First-principles data

When ZrVB2 (Amm2) is calculated with DFT (r2SCAN), the energy above hull is 142 meV/atom, the cohesive energy is 6.41 eV/atom, the states at Fermi level is 0.34 per eV per atom, the unenhanced Sommerfeld coefficient is 3.20 mJ/(mol K²) and the density is 5.97 g/cm³.

We ran DFT (r2SCAN) on Y3Cu2Zn (P-3m1) and found that its energy above hull is 19 meV/atom, its cohesive energy is 3.87 eV/atom, its states at Fermi level is 0.59 per eV per atom, its unenhanced Sommerfeld coefficient is 8.40 mJ/(mol K²) and its density is 5.95 g/cm³.

We ran DFT (r2SCAN) on In2Ga2Al (P4/mbm) and found that its energy above hull is 131 meV/atom, its cohesive energy is 2.68 eV/atom, its states at Fermi level is 0.41 per eV per atom, its unenhanced Sommerfeld coefficient is 4.90 mJ/(mol K²) and its density is 6.11 g/cm³.

When LiMgPO4 (lithium magnesium phosphate) (Pnma) is calculated with DFT (r2SCAN), the vibrational entropy (50 K) is 2.1 J/(mol K), the vibrational entropy (100 K) is 16.1 J/(mol K), the vibrational entropy (200 K) is 58.8 J/(mol K), the vibrational entropy (298 K) is 98.7 J/(mol K), the vibrational entropy (600 K) is 193.9 J/(mol K) and the vibrational entropy (1000 K) is 275.1 J/(mol K).

We ran PBEsol+DMFT on CaCo2SiGa (I4mm) and found that its electronic heat capacity coefficient γ is 7.540 mJ/(mol K²).

When ScIrCo4 (F-43m) is calculated with PBEsol+DMFT, the electronic heat capacity coefficient γ is 108.00 mJ/(mol K²).

We ran DFT (r2SCAN) on CaMgSi2 (Pnma) and found that its energy above hull is 15 meV/atom, its cohesive energy is 3.66 eV/atom, its states at Fermi level is 0.12 per eV per atom, its unenhanced Sommerfeld coefficient is 1.12 mJ/(mol K²) and its density is 2.36 g/cm³.

When a (11-20) film of RuB (about 7 Å thick) is calculated with PBEsol+DMFT, the electronic heat capacity coefficient γ is 3.044 mJ/(mol K²).

When Ba2RuIrGa6 (Fm-3m) is calculated with DFT (r2SCAN), the energy above hull is 16 meV/atom, the cohesive energy is 4.00 eV/atom, the states at Fermi level is 0.34 per eV per atom, the unenhanced Sommerfeld coefficient is 8.0 mJ/(mol K²), the density is 7.23 g/cm³ and the formation energy with spin-orbit coupling is -0.542 eV/atom.

We ran r²SCAN+rVV10 on Ba2SnSb2 (Cmc21) and found that its vibrational entropy (50 K) is 51.0 J/(mol K), its vibrational entropy (100 K) is 115.5 J/(mol K), its vibrational entropy (200 K) is 195.5 J/(mol K), its vibrational entropy (298 K) is 243.5 J/(mol K), its vibrational entropy (600 K) is 330.0 J/(mol K) and its vibrational entropy (1000 K) is 393.5 J/(mol K).

When MgRuIrSb (F-43m) is calculated with DFT (r2SCAN), the energy above hull is 86 meV/atom, the cohesive energy is 4.68 eV/atom, the states at Fermi level is 0.29 per eV per atom, the unenhanced Sommerfeld coefficient is 2.68 mJ/(mol K²), the density is 11.75 g/cm³ and the formation energy with spin-orbit coupling is -0.242 eV/atom.

We ran r²SCAN, harmonic, at constant volume on Y2Ga3Si (Pmm2) and found that its harmonic heat capacity at 298 K by r2SCAN is 139.2 J/(mol K).

When NbIr (P4/mmm) is calculated with PBEsol+DMFT, the electronic heat capacity coefficient γ is 4.038 mJ/(mol K²).

We ran r²SCAN+rVV10 on AgBiAuSe3 (P21/m) and found that its energy above hull is 85 meV/atom, its cohesive energy is 3.10 eV/atom, its states at Fermi level is 0.48 per eV per atom, its unenhanced Sommerfeld coefficient is 6.84 mJ/(mol K²), its density is 8.53 g/cm³ and its formation energy with spin-orbit coupling is -0.128 eV/atom.

When RbKAgF6 (Cm) is calculated with DFT (r2SCAN), the isochoric heat capacity (50 K) is 67.5 J/(mol K), the isochoric heat capacity (100 K) is 126.9 J/(mol K), the isochoric heat capacity (200 K) is 179.1 J/(mol K), the isochoric heat capacity (298 K) is 199.8 J/(mol K), the isochoric heat capacity (600 K) is 216.9 J/(mol K) and the isochoric heat capacity (1000 K) is 221.4 J/(mol K).

When SrMg2Cu9 (P63/mmc) is calculated with DFT (r2SCAN), the energy above hull is 3 meV/atom, the cohesive energy is 3.44 eV/atom, the states at Fermi level is 0.36 per eV per atom, the unenhanced Sommerfeld coefficient is 10.2 mJ/(mol K²) and the density is 6.63 g/cm³.